Computed values

[DFT-r2SCAN] TcBa4O6 (R-3c, no. 167): cell volume (hexagonal axes, Z = 6) = 1162 Å³
[PET-OMat-S (machine-learned potential)] Co16Ru4ZrHf3 (P-43m, no. 215): cell volume = 309.0 Å³, number of atoms in the cell = 24
[DFT (LDA)] ZrSe (P6_3/mmc, no. 194): cell volume (4 atoms) = 76.73 Å³
[DFT-r2SCAN] PtPdB (Pmn2_1, no. 31): cell volume (6 atoms) = 77.68 Å³
[optB88-vdW] Hg2SSe (Cm, no. 8): cell volume = 459.5 Å³, number of formula units Z = 4, volume per atom = 28.72 Å³
[DFT-r2SCAN] Nb2Au3 (I4/mmm): cell volume = 174.3 Å³, number of formula units Z = 2
[DFT-PBEsol] Ag2HgPbS2Te2 (Aem2): cell volume = 921.7 Å³, number of atoms in the cell = 32, volume per atom = 28.80 Å³
[DFT-PBEsol] InGa2Sb3 (C2221): cell volume (Z = 4) = 732.5 Å³
[PBE+D3(BJ)] MoWO4 (P-6m2, no. 187): cell volume = 69.01 Å³, number of formula units Z = 1
[DFT-HSE06] Ba3Mn2S6 (I4/mmm): cell volume (22 atoms) = 567.4 Å³
[MACE-MPA-0 (machine-learned potential)] Ga3Ni2Co2Hf (P-4m2, no. 115): cell volume = 104.3 Å³, number of formula units Z = 1
[r2SCAN+rVV10] SnSiF (P-1, no. 2): cell volume = 1491 Å³, number of atoms in the cell = 72, volume per atom = 20.71 Å³
[PET-OMat-S (machine-learned potential)] Zn2GeSiAs4 (P1): cell volume = 369.0 Å³, number of formula units Z = 2, volume per atom = 23.06 Å³
[DFT-r2SCAN] Sn3NiSr (Fmm2, no. 42): cell volume (20 atoms) = 490.8 Å³
[DFT-PBEsol] V4MoNb (I-4m2, no. 119): cell volume (12 atoms) = 171.6 Å³
[GFN1-xTB (tight binding)] 3R-tungsten(IV) selenide: cell volume (hexagonal axes) = 168.7 Å³, number of atoms in the cell = 9